C10F8 [P2_1/c, monoclinic] was studied in LDA, where its unit cell volume equals 399.6 Å³, its number of formula units Z equals 2 and its volume per atom equals 11.10 Å³.

LaBiAl2O6 [P4/mmm, tetragonal] was studied in GGA-PBEsol, where its unit cell volume (Z = 1) equals 106.5 Å³ and its volume per atom equals 10.65 Å³.

Within rVV10, Ti4AlGaC2 [P-6m2, hexagonal] is found to have a unit cell volume of 112.1 Å³ and a number of formula units Z of 1.

L12 Ni3Pt [Pm-3m, cubic] was studied in GGA-PBE, where its unit cell volume equals 49.33 Å³ and its number of atoms in the cell equals 4.

Within GGA-PBEsol, YSe2 [P-1] is found to have a unit cell volume (6 atoms) of 153.6 Å³.

Within r²SCAN+rVV10, GeSi11C12 [P3m1, trigonal] is found to have a unit cell volume of 250.3 Å³ and a number of formula units Z of 1.

Na4SiS4 [P-42_1c, tetragonal] was studied in r²SCAN, where its unit cell volume equals 396.5 Å³ and its number of formula units Z equals 2.

CaPdO2 [P4/mmm, tetragonal] was studied in r²SCAN, where its unit cell volume (Z = 1) equals 50.72 Å³.

Li3(NH2)2Br [C2, monoclinic] was studied in HSE06+D3, where its unit cell volume equals 192.0 Å³ and its number of formula units Z equals 2.

Cs2MgTiTe4 [I-42m, tetragonal] was studied in rMS-RPBEl, where its unit cell volume equals 685.8 Å³ and its number of formula units Z equals 2.

AlMoO4 [C2/m, monoclinic] was studied in r²SCAN+U, where its unit cell volume equals 236.2 Å³ and its number of formula units Z equals 4.

Within EAM (force field), TiTa [R-3m, rhombohedral] is found to have a unit cell volume (hexagonal axes, Z = 3) of 106.5 Å³.